Calculated properties

Sr2MgCu4Ga3 (P-4m2) by r2SCAN meta-GGA => ε_2^inter(0.5 eV) 94, ε_2^inter(0.75 eV) 37, ε_2^inter(1 eV) 31, ε_2^inter(1.25 eV) 25, ε_2^inter(1.5 eV) 22, ε_2^inter(2 eV) 12
Zr6RuIn (R-3) by r2SCAN meta-GGA => ε_2^inter(3 eV) 16, ε_2^inter(5 eV) 9.2
CuAg5 (C2/m) by r2SCAN meta-GGA => ε_2^inter(0.5 eV) 11, ε_2^inter(0.75 eV) 2.8, ε_2^inter(1 eV) 1.1, ε_2^inter(1.25 eV) 0.53, ε_2^inter(1.5 eV) 0.30, ε_2^inter(2 eV) 0.41
Ni5Ga2Te4 (P-3m1) by r2SCAN+rVV10 => ε_2^inter(3 eV) 15, ε_2^inter(5 eV) 6.7
Hf2Bi (C2/m) by r2SCAN meta-GGA => ε_2^inter(0.5 eV) 29, ε_2^inter(0.75 eV) 21, ε_2^inter(1 eV) 19, ε_2^inter(1.25 eV) 21, ε_2^inter(1.5 eV) 25, ε_2^inter(2 eV) 28
La2Pt4InGa3 (P-4m2) by r2SCAN meta-GGA => ε_2^inter(0.5 eV) 85, ε_2^inter(0.75 eV) 58, ε_2^inter(1 eV) 37, ε_2^inter(1.25 eV) 17, ε_2^inter(1.5 eV) 15, ε_2^inter(2 eV) 13
Mg4RhZn3 (P4/mmm) by r2SCAN meta-GGA => ε_2^inter(3 eV) 9.3, ε_2^inter(5 eV) 4.1
Zn2PbAs2 (P-3m1) by r2SCAN meta-GGA => ε_2^inter(3 eV) 26, ε_2^inter(5 eV) 7.5
MgNi3In2 (Cmmm) by r2SCAN meta-GGA => ε_2^inter(3 eV) 9.0, ε_2^inter(5 eV) 10
AgIn4SbSe8 (R3m) by r2SCAN+rVV10 => ε_2^inter(3 eV) 8.6, ε_2^inter(5 eV) 9.2
Mg2Pd7Sb2 (Imm2) by r2SCAN meta-GGA => ε_2^inter(3 eV) 8.1, ε_2^inter(5 eV) 6.0
LaCuP2 (P4/nmm) by r2SCAN meta-GGA => ε_2^inter(3 eV) 15, ε_2^inter(5 eV) 9.1
Y6Mg23Te (Fm-3m) by r2SCAN meta-GGA => ε_2^inter(0.5 eV) 76, ε_2^inter(0.75 eV) 72, ε_2^inter(1 eV) 51, ε_2^inter(1.25 eV) 41, ε_2^inter(1.5 eV) 24, ε_2^inter(2 eV) 21
Mg3Rh2Cu (Cmmm) by r2SCAN meta-GGA => ε_2^inter(0.5 eV) 40, ε_2^inter(0.75 eV) 47, ε_2^inter(1 eV) 40, ε_2^inter(1.25 eV) 32, ε_2^inter(1.5 eV) 24, ε_2^inter(2 eV) 16
BaAuP (Cmcm) by r2SCAN+rVV10 => ε_2^inter(0.5 eV) 2.9, ε_2^inter(0.75 eV) 2.3, ε_2^inter(1 eV) 3.8, ε_2^inter(1.25 eV) 5.2, ε_2^inter(1.5 eV) 7.0, ε_2^inter(2 eV) 8.6
VFe2Co (F-43m) by r2SCAN meta-GGA => ε_2^inter(3 eV) 29, ε_2^inter(5 eV) 7.1
AuGeAs2 (I-42d) by r2SCAN meta-GGA => ε_2^inter(3 eV) 11, ε_2^inter(5 eV) 8.4
Y8As3Se5 (R-3m) by r2SCAN meta-GGA => ε_2^inter(3 eV) 3.9, ε_2^inter(5 eV) 8.0
Pd3Zn5 (Cmmm) by r2SCAN meta-GGA => ε_2^inter(3 eV) 9.2, ε_2^inter(5 eV) 7.1
Y5Ag4In (P4/mmm) by r2SCAN meta-GGA => ε_2^inter(3 eV) 9.3, ε_2^inter(5 eV) 4.9
Cu12Al3Si (P4/mmm) by r2SCAN meta-GGA => ε_2^inter(3 eV) 11, ε_2^inter(5 eV) 7.0
Sc5Pt4Sn (P4/mmm) by r2SCAN meta-GGA => ε_2^inter(3 eV) 6.4, ε_2^inter(5 eV) 16
PtAuZn2 (Pmmm) by r2SCAN meta-GGA => ε_2^inter(3 eV) 9.6, ε_2^inter(5 eV) 7.2
Sc3Ir4In (R-3m) by r2SCAN meta-GGA => ε_2^inter(3 eV) 8.8, ε_2^inter(5 eV) 15
CaHg4F12 (I4/mmm) by r2SCAN meta-GGA => ε_2^inter(3 eV) 0.37, ε_2^inter(5 eV) 1.8
Ti6WRh5 (Cmmm) by r2SCAN meta-GGA => ε_2^inter(3 eV) 17, ε_2^inter(5 eV) 12
Fe2Co (Cmmm) by r2SCAN meta-GGA => ε_2^inter(0.5 eV) 21, ε_2^inter(0.75 eV) 28, ε_2^inter(1 eV) 29, ε_2^inter(1.25 eV) 23, ε_2^inter(1.5 eV) 21, ε_2^inter(2 eV) 19
lutetium trihydride (LuH3) (P-3c1) by r2SCAN meta-GGA => ε_2^inter(3 eV) 7.8, ε_2^inter(5 eV) 6.6
Ca4MgAu5 (P4/mmm) by r2SCAN meta-GGA => ε_2^inter(0.5 eV) 27, ε_2^inter(0.75 eV) 14, ε_2^inter(1 eV) 9.2, ε_2^inter(1.25 eV) 8.6, ε_2^inter(1.5 eV) 5.8, ε_2^inter(2 eV) 9.7
Pd2AuGa4 (C2/m) by r2SCAN meta-GGA => ε_2^inter(0.5 eV) 65, ε_2^inter(0.75 eV) 43, ε_2^inter(1 eV) 30, ε_2^inter(1.25 eV) 19, ε_2^inter(1.5 eV) 15, ε_2^inter(2 eV) 12
K3Ag (Fm-3m) by r2SCAN meta-GGA => ε_2^inter(3 eV) 1.6, ε_2^inter(5 eV) 0.80
Sc2RuZn (P4/mmm) by r2SCAN meta-GGA => ε_2^inter(3 eV) 12, ε_2^inter(5 eV) 11